With r²SCAN + SOC, we obtain for Co3MnTe4 [P-43m] an orbital moments (spins along [110], Co) of 0.112 μB and an orbital moments (spins along [1 −1 0], Co) of 0.123 μB.
With DFT-r2SCAN, we obtain for Ag5Bi2O6 [P-31m] a states at the Fermi level per eV per atom of its element (Ag 4d) of 0.071, a states at the Fermi level per eV per atom of its element (Bi 6s) of 0.41, a states at the Fermi level per eV per atom of its element (Bi 6p) of 0.008 and a states at the Fermi level per eV per atom of its element (O 2p) of 0.46.
With r²SCAN+U, we obtain for CrTi5(PO4)6 [P1] an elastic constant (C44) of 59.8 GPa, an elastic constant (C55) of 51.3 GPa, an elastic constant (C66) of 55.4 GPa, an elastic constant (C14) of 2.6 GPa, an elastic constant (C15) of -3.6 GPa and an elastic constant (C16) of -5.7 GPa.
With DFT-r2SCAN, we obtain for Sr4Ti3IrO12 [P4/m] a net magnetic moment of 0.0 μB/atom.
With r²SCAN+U, we obtain for Ba4CuIr2O9 [P1] a nearest neighbours (Ir–O) of 1.94 Å, a nearest neighbours (Cu–O) of 2.00 Å and a nearest neighbours (Ba–O) of 2.53 Å.
Calculations on NiAlSn [F-43m] with DFT-r2SCAN yield a calculated band gap of 0.0 eV.
Calculations on Pd4GaAl3 [R3] with DFT-r2SCAN yield a shear modulus of 68.7 GPa, a Young's modulus of 181 GPa, a Poisson ratio of 0.32, a density of 8.27 g/cm³, a hydrostatic bulk modulus of 163 GPa and a universal anisotropy index of 0.03.
Calculations on Mg4Ag2Zn2Ga [P-1] with DFT-r2SCAN yield a plasma frequency of 5.28 eV, a rms Fermi velocity of 8.95 ×10⁵ m/s, a resistivity times mean free path of 16.8 ×10⁻¹⁶ Ω m², a lowest plasma frequency of 4.36 eV, a highest plasma frequency of 5.98 eV and a resistivity times mean free path along best axis of 13.8 ×10⁻¹⁶ Ω m².
With r²SCAN+rVV10, we obtain for TlNpSnSe3 [P21/m] an energy above hull of 55 meV/atom, a cohesive energy of 4.16 eV/atom, a density of 7.27 g/cm³ and a formation energy with spin-orbit coupling of -0.958 eV/atom.
Calculations on CoNi2Pd3 [Pmmn] with DFT-r2SCAN yield a volume of 13 Å³/atom.
With r²SCAN+rVV10, we obtain for Rb4TlBr5 [I4/m] a mean electron effective mass of 0.63 m_e.
Calculations on As vacancy in PbAs2O6 [P-31m] with r²SCAN with HSE06 band edges yield a unpaired electrons (charge +1) of 0.00, a unpaired electrons (charge 0) of 1, a unpaired electrons (charge -1) of 0.00, a unpaired electrons (charge -2) of 1, a unpaired electrons (charge -3) of 0.00 and a unpaired electrons (charge -4) of 1.
Calculations on Sr2B5O9(OH)·H2O [P1] with DFT-r2SCAN yield an electron Frohlich coupling of 3.08, an electron polaron binding of 209 meV, an electron polaron mass of 1.1 m_e, a hole Frohlich coupling of 12.8 and a mean longitudinal polar phonon of 65 meV.
Calculations on the AlxGa1−xSb (x = 0.4375)/AlxGa1−xSb (x = 0.0625) heterojunction, strained to InAs (001) with HSE06 + SOC yield an electron barrier from the first layer into the second of -0.299 eV, a hole barrier from the first layer into the second of -0.163 eV, a calculated first layer's gap of 1.113 eV and a calculated second layer's gap of 0.652 eV.
With r²SCAN+rVV10, we obtain for In3Se4 [R-3m] a mean on site force constant (In) of 93 N/m and a mean on site force constant (Se) of 90 N/m.
Calculations on Ba2CuTaS6 [P-3m1] with DFT-HSE06 yield a calculated least direct gap of 0.49 eV.
With DFT-r2SCAN, we obtain for CuAl [Cm] an electrons per atom (filled shells, Cu 3d) of 9.7, a band centre from the Fermi level (filled shells, Cu 3d) of -4.01 eV, an electrons per atom (filled shells, Al 3p) of 2.5 and a band centre from the Fermi level (filled shells, Al 3p) of -4.73 eV.
With DFT-r2SCAN, we obtain for SnSbF5 [Cc] a static dielectric constant of 24.
With r²SCAN+rVV10, we obtain for the RbF (100)/MgH2 (100) interface a work of separation of 0.32 J/m², a shortest distance across of 1.92 Å and an interface dipole of -3.08 eV.
With DFT-HSE06, we obtain for Au2NbVS4 [P-6m2] a calculated least direct gap of 0.53 eV.
With DFT-r2SCAN, we obtain for K5V3Br12 [P-62m] a Curie temperature of 20 K, a mean field temperature of 101 K and a Curie Weiss temperature of 101 K.
Calculations on Mg6NiAu5 [Cmmm] with DFT-r2SCAN yield a mean Bader basin volume (Mg) of 5.6 Å³, a mean Bader basin volume (Ni) of 21.8 Å³ and a mean Bader basin volume (Au) of 29.4 Å³.
With MS2, we obtain for AlRuPdIn [F-43m] a density of states within about 0.2 eV of the Fermi level of 0.416 states/eV per atom and a mean Fermi velocity of 4.628 10⁵ m/s.
Calculations on a (100)-oriented surface of IrAl3 [P42/mnm] (t_film = 13.1 Å) with DFT-r2SCAN yield a mean distance to the nearest neighbour of 2.446 Å, a distance between the film's outermost nuclei of 11.55 Å and a shortest distance between two atoms of 2.379 Å.
With DFT-r2SCAN, we obtain for Cu5Ga6 [Immm] a plasma frequency of 7.21 eV, a rms Fermi velocity of 10.1 ×10⁵ m/s, a resistivity times mean free path of 10.2 ×10⁻¹⁶ Ω m², a lowest plasma frequency of 6.44 eV, a highest plasma frequency of 8.06 eV and a resistivity times mean free path along best axis of 8.46 ×10⁻¹⁶ Ω m².
With DFT-r2SCAN, we obtain for BaBe(PO4)F [Cc] a bulk modulus of 79 GPa.
Calculations on RuPt [P4/mmm] with AM05 yield a density of states within about 0.2 eV of the Fermi level of 1.360 states/eV per atom and a mean Fermi velocity of 4.963 10⁵ m/s.
Calculations on La3Zn2Ge2 [Immm] with DFT-r2SCAN yield a shear modulus of 41.0 GPa, a Young's modulus of 102 GPa, a Poisson ratio of 0.24, a density of 6.44 g/cm³, a hydrostatic bulk modulus of 64.7 GPa and a universal anisotropy index of 0.18.
With DFT-r2SCAN, we obtain for β-dialuminium titanium pentaoxide an electron density of states mass of 2.9 m_e, an effective density of conduction states at 300 K of 1.3e+20 per cm³, a distance to the next conduction band of 0.00 eV, a hole mass of 1.2 m_e, a hole density of states mass of 1.3 m_e and an effective density of valence states at 300 K of 3.7e+19 per cm³.
Calculations on Cl as an interstitial at the interface of Mo(110) on 4H-SiC(0001) (1.22×10¹⁴ per cm²) with DFT-r2SCAN (remark: another sort of site lies lower; the contact is strongly strained; an idealized interface; this method failed its lab check on Si and Ge) yield a segregation energy (from the interior of 4H-SiC) of -7.49 eV, a segregation energy (from the interior of Mo) of -4.55 eV and a partition energy (inside Mo less inside 4H-SiC) of -2.94 eV.
Calculations on KSrNb2O6 [P4/mmm] with DFT-r2SCAN yield a density of 5.24 g/cm³, an energy above competing phases of -17 meV/atom, a cohesive energy of 6.24 eV/atom and a states at Fermi level of 0.18 per eV per atom.
With DFT-r2SCAN, we obtain for Ca3Pt3Zn [Cmcm] a field gradient Vzz (Zn) of 10.3 ×10²¹ V/m², a field gradient's asymmetry (Zn) of 0.54, a quadrupole coupling size (Zn) of 30.2 MHz and a highest NQR line (Zn) of 8.63 MHz.